First-principles data

Ir2FeTa [P4/mmm] was studied in r2SCAN meta-GGA, where its 400–700 nm absorption cross section per volume of a sphere in water in the small-particle limit equals 7.0 μm²/μm³ and its 700–1350 nm absorption cross section per volume of a sphere in water in the small-particle limit equals 4.1 μm²/μm³.
Mg4LaCa3 [P4/mmm] was studied in r2SCAN meta-GGA, where its 400–700 nm absorption cross section per volume of a sphere in water in the small-particle limit equals 30 μm²/μm³ and its 700–1350 nm absorption cross section per volume of a sphere in water in the small-particle limit equals 6.9 μm²/μm³.
Within r2SCAN meta-GGA, InAu2Sc [P4/mmm] is found to have a 400–700 nm absorption cross section per volume of a sphere in water in the small-particle limit of 19 μm²/μm³ and a 700–1350 nm absorption cross section per volume of a sphere in water in the small-particle limit of 3.6 μm²/μm³.
Within r2SCAN meta-GGA, CuPt2Ti [I4/mmm] is found to have a 400–700 nm absorption cross section per volume of a sphere in water in the small-particle limit of 8.4 μm²/μm³ and a 700–1350 nm absorption cross section per volume of a sphere in water in the small-particle limit of 3.9 μm²/μm³.
Within r2SCAN meta-GGA, Sc2NiN2 [I4/mmm] is found to have a 400–700 nm absorption cross section per volume of a sphere in water in the small-particle limit of 18 μm²/μm³ and a 700–1350 nm absorption cross section per volume of a sphere in water in the small-particle limit of 13 μm²/μm³.
Ti3NbPd2 [P4/mmm] was studied in r2SCAN meta-GGA, where its 400–700 nm absorption cross section per volume of a sphere in water in the small-particle limit equals 16 μm²/μm³ and its 700–1350 nm absorption cross section per volume of a sphere in water in the small-particle limit equals 3.9 μm²/μm³.
PtRuNiV [Pmmm] was studied in r2SCAN meta-GGA, where its 400–700 nm absorption cross section per volume of a sphere in water in the small-particle limit equals 6.8 μm²/μm³ and its 700–1350 nm absorption cross section per volume of a sphere in water in the small-particle limit equals 2.5 μm²/μm³.
plutonium disilicide [P6/mmm] was studied in r2SCAN meta-GGA, where its 400–700 nm absorption cross section per volume of a sphere in water in the small-particle limit equals 13 μm²/μm³ and its 700–1350 nm absorption cross section per volume of a sphere in water in the small-particle limit equals 3.5 μm²/μm³.
Within r2SCAN meta-GGA, TiFeCuSn [F-43m] is found to have a 400–700 nm absorption cross section per volume of a sphere in water in the small-particle limit of 11 μm²/μm³ and a 700–1350 nm absorption cross section per volume of a sphere in water in the small-particle limit of 6.5 μm²/μm³.